{"compound": "Co5Ga6", "space_group": "#71", "method": "r²SCAN", "magnetization M [Bohr magnetons per atom]": 0.00}
{"compound": "La5MgAg4", "space_group": "P4/mmm", "method": "r²SCAN", "degree of spin polarisation at the Fermi energy [%]": 0.0}
{"compound": "Na2BeB2O5", "space_group": "#15", "system": "600 K", "method": "r²SCAN", "100 × F_cubic/F_harmonic at classical thermal displacements": 20, "% of heat-carrying phonon scattering from 4ph processes": 33, "coherences' conductivity κC as a percentage of total lattice thermal conductivity": 40}
{"compound": "PdCuSb4", "space_group": "#123", "method": "SevenNet-l3i5 (machine-learned potential)", "elastic tensor component C11 [GPa]": 90.16, "elastic tensor component C12 [GPa]": 101.0, "elastic tensor component C13 [GPa]": 79.47, "elastic tensor component C33 [GPa]": 107.4, "elastic tensor component C44 [GPa]": -5.82}